| crystal | space group | method | volume-normalised absorption cross-section of a small spherical particle in water over 400–700 nm [μm²/μm³] | volume-normalised absorption cross-section of a small spherical particle in water over 700–1350 nm [μm²/μm³] |
|---|---|---|---|---|
| Sr$_7$La | Fm$\bar{3}$m | r²SCAN | 61 | 9.0 |